First-principles data

We ran MACE-MPA-0 (machine-learned potential) on K2NiF4-type Ca2SiO4 (I4/mmm) (+1% biaxial strain in the (100) plane) and found that its elastic strain energy is 2.081 meV/atom and its average in-plane stress (tensile positive) is 2.985 GPa.

We ran r2SCAN on GaAl3SbAs3 (P3m1) (-1.2% biaxial strain in the (0001) plane) and found that its elastic strain energy is 3.607 meV/atom and its average in-plane stress (tensile positive) is -1.972 GPa.

When Ga4AlP4As (Imm2) (+0.8% biaxial strain in the (010) plane) is calculated with GFN1-xTB (tight binding), the elastic strain energy is 1.212 meV/atom and the average in-plane stress (tensile positive) is 1.071 GPa.

We ran PBEsol on BeHg3S2Se2 (Fmm2) (+2% biaxial strain in the (001) plane) and found that its elastic strain energy is 3.412 meV/atom and its average in-plane stress (tensile positive) is 1.147 GPa.

When CrFeH (Pmma) (-0.75% biaxial strain in the (100) plane) is calculated with PET-MAD-S 1.6 (machine-learned potential), the elastic strain energy is 1.315 meV/atom and the average in-plane stress (tensile positive) is -3.636 GPa.

We ran PBEsol on Sr2SnH8 (C2/m) (-2% biaxial strain in the (001) plane) and found that its elastic strain energy is 2.838 meV/atom and its average in-plane stress (tensile positive) is -1.333 GPa.

When RhZn2Ga (P21/m) (+0.5% biaxial strain in the (001) plane) is calculated with PET-MAD-S 1.6 (machine-learned potential), the elastic strain energy is 0.495 meV/atom and the average in-plane stress (tensile positive) is 1.128 GPa.

When Zn2STe (P-4m2) (-1.6% uniaxial strain along [001]) is calculated with Stillinger-Weber (force field), the elastic strain energy is 1.222 meV/atom and the uniaxial stress (+ tensile, − compressive) is -1.004 GPa.

When VCoNiSi3 (R3m) (+0.75% uniaxial strain along [1-100]) is calculated with SevenNet-0 (machine-learned potential), the elastic strain energy is 0.299 meV/atom and the uniaxial stress (+ tensile, − compressive) is 0.990 GPa.

We ran CHGNet 0.3.0+D3(BJ) (machine-learned potential) on B3 beryllium telluride (+1.6% biaxial strain in the (111) plane) and found that its elastic strain energy is 4.990 meV/atom and its average in-plane stress (tensile positive) is 2.141 GPa.

We ran CHGNet 0.3.0 (machine-learned potential) on Zn2Ge2PAs3 (P1) (-2% uniaxial strain along [100]) and found that its elastic strain energy is 0.773 meV/atom and its uniaxial stress (+ tensile, − compressive) is -0.527 GPa.

When In2Ga6Se7S (P3m1) (-0.5% biaxial strain in the (0001) plane) is calculated with rVV10, the elastic strain energy is 0.388 meV/atom and the average in-plane stress (tensile positive) is -0.473 GPa.